DFT results

- VFe14Al in Cmmm: r²SCAN+SOC m_orb(V) for M ∥ c -0.025 Bohr magnetons, local orbital moment on V for spin quantisation along the a axis -0.026 Bohr magnetons
- ZnCo3YB in P6/mmm, no. 191: r²SCAN+SOC m_orb(Co) for M ∥ c 0.054 Bohr magnetons, local orbital moment on Co for spin quantisation along the a axis 0.054 Bohr magnetons
- Co4La in I4/mmm, no. 139: r²SCAN+SOC local orbital moment on La for spin quantisation along the a axis -0.010 Bohr magnetons
- Fe2Ti3Hf2 in C2/m, no. 12: r²SCAN+SOC hafnium orbital moment m_orb for the [1 0 −0.06] spin direction -0.001 Bohr magnetons
- Fe3Cr in Cmmm, no. 65: r²SCAN+SOC local orbital moment on Cr for spin quantisation along the a axis -0.011 Bohr magnetons, m_orb(Cr) for M ∥ c 0.001 Bohr magnetons
- NiFeTa4 in P4/mcc, no. 124: r²SCAN+SOC local orbital moment on Ta for spin quantisation along the a axis -0.008 Bohr magnetons, local orbital moment on Fe for spin quantisation along the a axis 0.046 Bohr magnetons, local orbital moment on Ni for spin quantisation along the a axis 0.012 Bohr magnetons
- ZnCrHf2 in P4/mmm, no. 123: r²SCAN+SOC m_orb(Cr) for M ∥ c -0.090 Bohr magnetons, local orbital moment on Cr for spin quantisation along the a axis -0.072 Bohr magnetons
- CsKMoBr6 in P312: r²SCAN+SOC m_orb(Mo) for M ∥ [1 −1 0] -0.138 Bohr magnetons